We ran r2SCAN with spin–orbit coupling on Pd₅Ni [No. 65] and found that its magnetic anisotropy constant is 0.095 MJ/m³, its magnetic anisotropy energy is 0.051 meV per magnetic atom, its magnetic anisotropy field is 0.60 T, its magnetic hardness parameter is 0.87, its bound on the energy product is 31 kJ/m³ and its spin magnetisation is 0.40 T.
When Heusler TiCo₂Ge is calculated with GGA-PBEsol, the current weighted mean free path at 300 K is 6.3 nm and the currents spin polarisation towards the majority is 100 %.
We ran r²SCAN on GaZnGd [No. 194] and found that its quadrupole coupling size (Zn) is 19.9 MHz, its highest NQR line (Zn) is 5.97 MHz, its field gradient Vzz (Ga) is 5.21 ×10²¹ V/m², its field gradient's asymmetry (Ga) is 0.00, its quadrupole coupling size (Ga) is 21.5 MHz and its highest NQR line (Ga) is 10.8 MHz.
When Li₄Ni₃MnP₄O₁₆ [No. 6] is calculated with r2SCAN+U, the mean spins with what they induce (Mn) is 5 μB.
When Hf2Nb2Al3 [P6/mmm] is calculated with r²SCAN, the bulk modulus is 143 GPa.
When ordered Ga₂Te₁.₇₅Se₁.₂₅ [No. 1] is calculated with r²SCAN, the electronic permittivity by r2SCAN is 8.35.
When the GaSb₀.₈₇₅As₀.₁₂₅/InP₀.₁₂₅As₀.₈₇₅ heterojunction, (001) orientation, at the in-plane lattice constant of GaSb is calculated with HSE06 with spin–orbit coupling, the electron barrier from the first layer into the second is -0.653 eV, the hole barrier from the first layer into the second is 0.559 eV, the calculated first layer's gap is 0.438 eV and the calculated second layer's gap is 0.344 eV.
When CdSnGeAsP [P1] is calculated with r²SCAN, the elastic constant (C44) is 31.4 GPa, the elastic constant (C55) is 25.2 GPa, the elastic constant (C66) is 43.3 GPa, the elastic constant (C14) is 3.5 GPa, the elastic constant (C15) is 1.1 GPa and the elastic constant (C16) is -0.9 GPa.
When the complex formed by niobium at the tin position and a tin-site vacancy in tetragonal rutile tin dioxide is calculated with HSE (remark: Nb_Sn–v_Sn can rearrange into a lower defect), the transition level above valence band (-2/-3) is 2.20 eV and the transition level below conduction band (-2/-3) is 0.64 eV.
When melt-quenched amorphous Ge₂₃Sb₂₂In₆Se₄₉ is calculated with r2SCAN with HSE06's shift (remark: a learned potential made the glass; this method failed a lab check: Tauc gap, between like materials), the calculated Tauc gap is 0.768 eV.
When NaBiSeTe [R3m] is calculated with PET-MAD-S 1.6+D3(BJ) (machine-learned potential) (remark: without LO-TO splitting), the highest zone-center phonon is 157 cm-1.
We ran r²SCAN on the Re₂WHfN₆ (001) surface [No. 63] and found that its surface energy is 2.39 J/m2.
When In0.3125Ga0.6875As0.4375Sb0.5625/InAs on GaSb(001) is calculated with HSE06 with spin–orbit coupling, the electron barrier from the first layer into the second is -0.404 eV, the hole barrier from the first layer into the second is 0.408 eV, the calculated first layer's gap is 0.259 eV and the calculated second layer's gap is 0.263 eV.
When ZnCuHf₂ [No. 38] is calculated with r²SCAN, the colour CIELAB (L*) is 76, the colour CIELAB (a*) is -1, the colour CIELAB (b*) is 7 and the colour CIELAB (C*) is 7.
When MgSiAsP [No. 9] (light: lamp, lifetime: 1, gap: HSE06, bands: semilocal) is calculated with a photovoltaic cell's simulation (drift-diffusion, with HSE06's gap and AMSET on r2SCAN's bands), the cell efficiency under the lamp is 3.39 %, the open-circuit voltage under the lamp is 0.74 V, the short-circuit current per watt under the lamp is 63 mA/W and the fill factor under the lamp is 73 %.
We ran r2SCAN+U on V2Si2O7 [Fd-3m] and found that its bulk over shear modulus is 1.61, its longitudinal sound speed is 10.5 km/s, its transverse sound speed is 6.09 km/s, its mean sound speed is 6.76 km/s, its Debye temperature is 981 K and its minimum lattice thermal conductivity is 3.0 W/(m K).
We ran BLYP+D3 on a neutral sulfur-site vacancy (1-fold site) in aluminum thiophosphate [No. 12] (relative to the pure elements, supercell of 48 atoms) (remark: doubtful: it includes the strain energy of another functional's geometry) and found that its formation energy is 2.03 eV.
We ran OFR2 on FeNb₈ [No. 139] and found that its density of states within about 0.2 eV of the Fermi level is 0.994 states/eV per atom.
When Ag2Zn2Fe(PO4)3 [C2/c] (temperature: 300) is calculated with r2SCAN+U (remark: without scattering by spins), the lattice thermal conductivity in its best direction at 300 K by the Boltzmann equation in r2SCAN+U is 1.47 W/(m K), the mean lattice thermal conductivity with one isotope of each element at 300 K by the Boltzmann equation in r2SCAN+U is 1.23 W/(m K), the lattice thermal conductivity along a at 300 K by the Boltzmann equation in r2SCAN+U is 1.47 W/(m K), the lattice thermal conductivity along b at 300 K by the Boltzmann equation in r2SCAN+U is 0.85 W/(m K) and the lattice thermal conductivity along c at 300 K by the Boltzmann equation in r2SCAN+U is 1.37 W/(m K).
We ran r²SCAN on Pd₄Ti₅P₄ [No. 87] and found that its field gradient Vzz (P) is 0.87 ×10²¹ V/m² and its field gradient's asymmetry (P) is 0.04.
We ran r2SCAN+rVV10 on Ca3(BO3)As [P63/mmc] and found that its calculated band gap is 2.85 eV.
When NbFeAgLiO₅ [No. 36] is calculated with r²SCAN, the density is 5.22 g/cm³, the energy above competing phases is 58 meV/atom and the cohesive energy is 5.30 eV/atom.
We ran PET-OMAD-S (machine-learned potential) on Hf5TiS6 [P-62m] and found that its lowest optical phonon at the zone centre (negative if imaginary) is 123.3 cm⁻¹.
We ran r2SCAN+U on FeCr2TiO6 [P1] and found that its elastic constant (C44) is 90.1 GPa, its elastic constant (C55) is 96.3 GPa, its elastic constant (C66) is 79.3 GPa, its elastic constant (C14) is -8.5 GPa, its elastic constant (C15) is 10.4 GPa and its elastic constant (C16) is -3.9 GPa.
When Ni₃Au₇ [No. 12] is calculated with r²SCAN, the calculated band gap is 0.00 eV.
We ran r2SCAN with HSE06 band edges on a zinc-on-sulfur antisite defect in wurtzite zinc sulphide (growth conditions giving the lowest defect formation energy) and found that its formation energy with Fermi level in mid gap is 3.00 eV.
When La(001) on YF3(001) (β-YF3 structure) is calculated with r2SCAN+rVV10 (remark: this method failed a lab check: a work of adhesion's change between two substrates), the work of separation is 1.02 J/m², the work of adhesion (at most twice the metal's surface energy) is 1.02 J/m² and the contact angle is 77.9 degrees.
When MgPb₂O₂Cl₂ [No. 12] is calculated with r2SCAN+rVV10, the electron mass within layers is 0.35 m_e, the electron density of states mass is 0.76 m_e, the effective density of conduction states at 300 K is 1.7e+19 per cm³, the distance to the next conduction band is 0.67 eV, the hole mass is 2.4 m_e and the hole mass within layers is 3.4 m_e.
We ran r²SCAN on K3Bi2(AsO4)3 [C2/c] and found that its mean Bader basin volume (K) is 18.8 Å³, its mean Bader basin volume (Bi) is 18.3 Å³, its mean Bader basin volume (As) is 7.9 Å³ and its mean Bader basin volume (O) is 16.0 Å³.
We ran r2SCAN+U on ilmenite nickel(II) titanate and found that its mean phonon frequency (Ni) is 217 cm-1, its mean phonon frequency (Ti) is 325 cm-1 and its mean phonon frequency (O) is 450 cm-1.
When FeNiBaF₇ [No. 9] is calculated with r2SCAN+U and HSE06, the elastic constant (C44) is 44.4 GPa, the elastic constant (C55) is 31.6 GPa, the elastic constant (C66) is 27.2 GPa, the elastic constant (C15) is 2.1 GPa, the elastic constant (C25) is -0.2 GPa and the elastic constant (C35) is 3.7 GPa.
When Ni₁₆Y₇ [No. 121] is calculated with r²SCAN, the electrons per atom (filled shells, Y 4d) is 2.3, the band centre from the Fermi level (filled shells, Y 4d) is -2.56 eV, the electrons per atom (filled shells, Ni 3d) is 8.9 and the band centre from the Fermi level (filled shells, Ni 3d) is -1.85 eV.